With PET-OMAD-S (machine-learned potential), we obtain for Zr4N4TeSe [C2/m] a polycrystalline transverse sound velocity of 3.264 km s⁻¹ and a θ_D from elastic constants of 433.3 K.
With r2SCAN+rVV10, we obtain for two-layer V2Se a layer-breathing force constant per unit area (K_z) of 82.1 GPa/nm, a tangential interface stiffness (K_t) of 17.9 GPa/nm and a spacing between the closest atomic planes of the two layers of 3.04 angstrom.
With PBEsol+DMFT, we obtain for Ta3TiVN5 [P3m1] a largest long-lived d-shell local moment in the paramagnetic state of 0.224 Bohr magnetons, a largest instantaneous d-electron local moment of 1.691 Bohr magnetons and a mass enhancement factor of 1.213.
Calculations on melt-quenched amorphous Fe58Co28Zr14 with r2SCAN meta-GGA (remark: a learned potential made the glass; some cells are partly ordered) yield a c_v (harmonic, 500 K) of 0.394 J/(g K) and a c_v (harmonic, 600 K) of 0.397 J/(g K).
Calculations on Ti8ZnSb2 [C2/m, no. 12] with r2SCAN meta-GGA yield a density of states at the Fermi level with spin-orbit coupling of 0.66 per eV per atom.
Calculations on SrNiO3 [C2/m, no. 12] with r2SCAN+U+rVV10 yield a ρ of 5.68 g/cm3 and a decomposition energy ΔE_d (compound minus competing phases) of 44 meV atom⁻¹.
Calculations on NiCuIn4 [I4/mcm, no. 140] with r2SCAN meta-GGA yield an absolute value of eQV_zz/h at the indium nucleus of 260 MHz and a highest In NQR frequency of 42.1 MHz.
With r2SCAN meta-GGA, we obtain for Ti2MnFePt2Ga2 [P-4m2] an enthalpy of formation of -0.61 eV per atom.
Calculations on Rb2PbCoO4 [I-4] with HSE06 hybrid DFT yield a calculated E_gap of 1.15 eV.
With r2SCAN meta-GGA, we obtain for Pr3Ni6Si2 [Im-3m, no. 229] a partial DOS of Pr 5d states at E_F per eV and Pr atom of 0.29, a partial DOS of Ni 3d states at E_F per eV and Ni atom of 0.45 and a partial DOS of Si 3p states at E_F per eV and Si atom of 0.37.
Calculations on WO3 [P21/c, no. 14] with r2SCAN meta-GGA yield a stiffness matrix element C11 of 167 GPa, a stiffness matrix element C12 of 7.0 GPa, a stiffness matrix element C13 of 52.2 GPa, a stiffness matrix element C22 of 93.4 GPa, a stiffness matrix element C23 of 6.7 GPa and a stiffness matrix element C33 of 93.2 GPa.
With r2SCAN meta-GGA, we obtain for Hf3CoAl3Si2 [P-62m, no. 189] a G-modulus of 84.6 GPa, a Young modulus of 212 GPa, a negative ratio of transverse to axial strain of 0.25, a ρ of 8.45 g/cm3, a bulk modulus of 143 GPa and a universal anisotropy index A^U of 0.48.